With PBEsol, we obtain for tetragonal Cd7STe6 (#119) a volume of the conventional unit cell (Z = 2) of 916.0 Å³.
With r²SCAN, we obtain for orthorhombic BaO2Pd (#63) a cell volume (Z = 4) of 304.2 Å³.
Calculations on cubic LaAlO3 (Pm-3m) with PET-OMat-S (machine-learned potential) yield a cell volume V of 55.31 Å³, a number of atoms in the cell of 5 and a volume per atom of 11.06 Å³.
Calculations on cubic In2Rh6Si (#225) with r²SCAN yield a cell volume (36 atoms) of 562.0 Å³.
With HSE06, we obtain for cubic F7Mo2Na (#225) a unit-cell volume (40 atoms) of 541.6 Å³ and a volume per atom of 13.54 Å³.
Calculations on rhombohedral Ge2SiSn2 (#160) with rev-vdW-DF2 yield a unit-cell volume (hexagonal axes) of 830.4 Å³ and a number of formula units Z of 6.
Calculations on rhombohedral Al2GaInN4 (#160) with PBEsol yield a unit cell volume (hexagonal axes) of 285.4 Å³ and a number of formula units Z of 3.
Calculations on monoclinic Ag3ScTe5Zr (#11) with r2SCAN+rVV10 yield a volume of the conventional unit cell (20 atoms) of 536.2 Å³ and a volume per atom of 26.81 Å³.
With GFN1-xTB (tight binding), we obtain for HfZr3S8 (P-42m) a unit-cell volume of 252.3 Å³ and a number of formula units Z of 1.
Calculations on tetragonal AuCa2NNi (#123) with OFR2 yield a unit cell volume (5 atoms) of 87.82 Å³.
Calculations on tetragonal AlCu (#129) with PBE yield a unit-cell volume of 55.61 Å³ and a number of atoms in the cell of 4.
With PET-OMat-S (machine-learned potential), we obtain for tetragonal Co2NbNi (#123) a cell volume (4 atoms) of 50.72 Å³.
With PET-OMat-S (machine-learned potential), we obtain for tetragonal Au2RhSc (#123) a volume of the unit cell of 67.67 Å³ and a number of atoms in the cell of 4.
With rev-vdW-DF2, we obtain for hexagonal SSeSn (#186) a volume of the unit cell of 145.7 Å³ and a number of atoms in the cell of 6.
Calculations on tetragonal AlInK2Te4 (#121) with WC yield a cell volume V (16 atoms) of 515.3 Å³.
With HISS, we obtain for NbHf2SiC4 (P3m1) a unit cell volume (8 atoms) of 111.2 Å³.
With r2SCAN+rVV10, we obtain for NaAu5Cd4 (P4/mmm) a unit-cell volume (Z = 1) of 188.5 Å³.
With r2SCAN+rVV10, we obtain for LiLa3S4 (Pm-3m) a cell volume (8 atoms) of 195.8 Å³.
Calculations on tetragonal AgS2Y (#113) with r²SCAN yield a unit-cell volume of 175.1 Å³, a number of atoms in the cell of 8 and a volume per atom of 21.89 Å³.
With r2SCANh, we obtain for Zn8Ta7O24(PO4) (Cm) a unit cell volume of 1151 Å³ and a number of atoms in the cell of 88.
Calculations on monoclinic ordered Na1.75Li0.25S (#6) with MACE-MPA-0+D3(BJ) (machine-learned potential) yield a unit-cell volume of 233.2 Å³ and a number of atoms in the cell of 12.
With PBE, we obtain for tetragonal AsCa2 (#139) a unit cell volume (12 atoms) of 331.2 Å³ and a volume per atom of 27.60 Å³.
Calculations on kotoite (B2Mg3O6) with r²SCAN yield a unit cell volume (22 atoms) of 202.8 Å³.
Calculations on tetragonal AgGa4Ir3La2 (#115) with r²SCAN yield a volume of the unit cell (10 atoms) of 194.0 Å³ and a volume per atom of 19.40 Å³.
With PET-MAD-S 1.6 (machine-learned potential), we obtain for cubic As2Hg3 (#224) a conventional cell volume (Z = 2) of 271.9 Å³.
Calculations on tetragonal AsIrLa (#109) with HSE06 yield a unit cell volume (Z = 4) of 262.8 Å³.
With PET-OMat-S (machine-learned potential), we obtain for trigonal Mg2S3Zn (#164) a volume of the conventional unit cell of 104.9 Å³, a number of atoms in the cell of 6 and a volume per atom of 17.48 Å³.
Calculations on VCr3 (Immm) with WC yield a unit cell volume of 92.86 Å³ and a number of formula units Z of 2.
With optB88-vdW, we obtain for trigonal MoReS8Sn2 (#156) a volume of the conventional unit cell of 247.6 Å³ and a number of formula units Z of 1.
Calculations on rhombohedral C2CrTa (#166) with SevenNet-0 (machine-learned potential) yield a unit cell volume (hexagonal axes, Z = 3) of 120.4 Å³ and a volume per atom of 10.03 Å³.
Calculations on trigonal Ga4S3Se5Tl4 (#156) with LDA yield a unit cell volume of 406.4 Å³ and a number of formula units Z of 1.
Calculations on Ga2NP (Amm2) with vdW-DF-C09 (remark: doubtful: it relaxed to a cell whose proportions differ from the given one's by over 8%) yield a volume of the conventional unit cell (8 atoms) of 128.1 Å³ and a volume per atom of 16.01 Å³.